First-principles data

r2SCAN+rVV10 predicts that C2N3S3 (space group P21/c) has a separation of the two highest valence bands in the VBM spin channel of 0.00 eV. HSE06 gives alluaudite-type Na2MnFe2P3O12 an ion-clamped dielectric constant of 4.00, a refraction index of 2.00, an optical birefringence of 0.451, a reflectance R (hν < Eg) of 0.111 and an electronic polarisability of 26.5 Å³ per formula unit. r2SCAN predicts that Pt4Ni3(107) (space group I4/mmm) has an E_vac − EF of 5.09 eV. r2SCAN gives MgAg6Al2 (space group P42/mnm) an unscreened Drude plasma energy of 7.02 eV, a minimum Drude plasma frequency over polarization directions of 6.81 eV, a lowest plasmon frequency of 9.04 eV, a plasmonic figure of merit −ε′/ε″ at 633 nm of 0.68, a solar absorptance of an opaque sample of 23 % and a visible light transmission (VLT) through a 10 nm film of 24 %. r2SCAN+rVV10 gives Cs4GeTe6 (space group P21/c) a m* of holes at 7° from the a-axis of 3.6 m_0, a b-axis hole mass mh,b of 6.5 m_0 and a hole effective mass at 7° from the normal to the ab plane of 7.3 m_0. r2SCAN+SOC gives SbTeSe (space group C2/m) (remark: The undoped crystal's own electrons and holes change the coefficient by 10 μV/K or more up to 10¹⁹ per cm³ at 300 K, up to 10²⁰ at 600 K and up to 10²⁰ at 900 K, and the second set's often at heavier doping and lower temperature too. Those values, of which some even have their sign reversed, hang on the overlap, and on giving electrons and holes the same relaxation time. r2SCAN can close a real gap. HSE06 gives these bands a gap of 0.21 eV) an intrinsic conductivity per relaxation time σ/τ at 300 K along the least conductive axis of 0.92 ×10¹⁸ per Ω m s, an intrinsic conductivity per relaxation time σ/τ at 600 K along the least conductive axis of 2.9 ×10¹⁸ per Ω m s and an intrinsic conductivity per relaxation time σ/τ at 900 K along the least conductive axis of 6.0 ×10¹⁸ per Ω m s. r2SCAN predicts that Ba2Pd6InP (space group R-3m) has an average atomic basin volume of barium from Bader analysis of 27.3 Å^3, an average atomic basin volume of palladium from Bader analysis of 22.1 Å^3, an average atomic basin volume of indium from Bader analysis of 20.8 Å^3 and an average atomic basin volume of phosphorus from Bader analysis of 15.6 Å^3. r2SCAN predicts that Ru2FeCr (space group Amm2) has a shortest Cr–Fe distance of 2.38 Å, a shortest Cr–Ru distance of 2.49 Å and a shortest Fe–Ru distance of 2.52 Å. r2SCAN gives AuPdMg2 (space group P4/mmm) a bulk modulus B of 98 GPa. r2SCAN gives Ga2AuCu4 (space group Immm) a shortest Cu–Cu bond length of 2.53 Å, a shortest Cu–Ga distance of 2.55 Å and a shortest Au–Ga distance of 2.69 Å. G0W0+BSE gives h-BN (space group P63/mmc) (+1.2% uniaxial strain along [1-100]) an electron–hole binding energy of the lowest direct excitonic state of 0.793 eV, an excitation energy of the lowest-lying bright excitonic state of 6.071 eV and a n at 589 nm including e–h interaction of 2.074. When unstrained BN (hBN, P63/mmc) is measured, the exciton binding energy is 149 meV (single crystal, optical absorption and cathodoluminescence). When unstrained BN (hexagonal, P63/mmc) is measured, the refractive index is 1.8. r2SCAN+rVV10 predicts that amorphous lanthanum zirconium oxynitride (Zr/(La+Zr) = 0.1, N/(N+O) = 0.39) (remark: a learned potential made the glass) has an average La Born effective charge Z* of 3.96 e, an average N Born effective charge Z* of -3.44 e, an average O Born effective charge Z* of -2.81 e and an average Zr Born effective charge Z* of 3.93 e. r2SCAN gives KNaGeO3 (space group Pna21) a convex hull distance ΔE_hull of 0.0 meV per atom, a cohesive energy Ec of 4.33 eV per atom and a ρ_calc of 3.47 g/cm^3. HSE06 predicts that Ca2AlVO5 (space group Ima2) has a calculated bandgap of 2.65 eV. r2SCAN+rVV10 gives hexagonal Ti2GaC(0001) grown on hexagonal Ti3Al(0001) a W_sep of 4.20 J/m², a d_min (film–substrate) of 2.68 Å and a contact potential difference of 0.219 eV. HSE06+SOC gives electron carriers in SnMgAg2S4 (space group P-42m) a 600 K Seebeck coefficient when doped to 1e+18 carriers per cubic centimeter of -421 uV/K, a 600 K Seebeck coefficient when doped to 1e+19 carriers per cubic centimeter of -236 uV/K and a 600 K Seebeck coefficient when doped to 1e+20 carriers per cubic centimeter of -107 uV/K.